First-principles data

Calculations on Ba3Mo2O2(PO4)4 (space group P-1) with r²SCAN+U yield an energy above the convex hull of 0.0 meV/atom and a mass per unit volume of 4.29 g/cm³.
Calculations on the strontium vanadium oxide SrV4O10 (space group Cm) with r²SCAN+U yield an energy above the convex hull of 19 meV/atom and a mass per unit volume of 3.90 g/cm³.
With r²SCAN+rVV10, we obtain for C18H15NO2 (space group P-1) an energy above the convex hull of 191 meV/atom, an atomisation energy per atom of 5.22 eV per atom and a mass per unit volume of 1.42 g/cm³.
Calculations on C10H10Cl4N4Zn (space group C2/c) with r²SCAN+rVV10 yield an energy above the convex hull of 226 meV/atom, an atomisation energy per atom of 4.63 eV per atom and a mass per unit volume of 1.89 g/cm³.
Calculations on ordered RaI1.5Br0.5 (space group C2/m) with r²SCAN+rVV10 yield an energy above the convex hull of 65 meV/atom, an atomisation energy per atom of 3.66 eV per atom, a mass per unit volume of 5.33 g/cm³ and a ΔHf (incl. SOC) of -2.117 eV per atom.
With r2SCAN, we obtain for SrIrTeO6 (space group P-31c) an energy above the convex hull of 28 meV/atom, an atomisation energy per atom of 4.73 eV per atom, a mass per unit volume of 6.51 g/cm³ and a ΔHf (incl. SOC) of -1.602 eV per atom.
Calculations on the lead chromium protactinium oxide PbCrPa2O8 (space group Cmmm) with r2SCAN yield an energy above the convex hull of 185 meV/atom, an atomisation energy per atom of 6.34 eV per atom, a mass per unit volume of 8.31 g/cm³ and a ΔHf (incl. SOC) of -2.849 eV per atom.
With r2SCAN, we obtain for the lanthanum rhenium oxide La3Re2O9 (space group P-1) an energy above the convex hull of 0.0 meV/atom, an atomisation energy per atom of 6.64 eV per atom, a mass per unit volume of 7.95 g/cm³ and a ΔHf (incl. SOC) of -2.887 eV per atom.
Calculations on KFeHBP2O9 (space group P-1) with r²SCAN+U yield an energy above the convex hull of 0.0 meV/atom and a mass per unit volume of 3.03 g/cm³. As measured, it has a density of 3.031 g/cm³ (triclinic, single crystal, calculated from X-ray cell).
With r2SCAN, we obtain for CsPb(HF2)3 (space group R-3) an energy above the convex hull of 56 meV/atom, an atomisation energy per atom of 3.59 eV per atom, a mass per unit volume of 4.45 g/cm³ and a ΔHf (incl. SOC) of -2.124 eV per atom.
Calculations on Cd7(HPO4)2(PO4)2(SeO3)2 (space group P2_1/c) with r2SCAN yield an energy above the convex hull of 0.0 meV/atom, an atomisation energy per atom of 4.27 eV per atom and a mass per unit volume of 4.84 g/cm³.
Calculations on the magnesium cobalt neptunium oxide Mg2CoNpO6 (space group R3) with r²SCAN+U yield an energy above the convex hull of 60 meV/atom and a mass per unit volume of 6.41 g/cm³.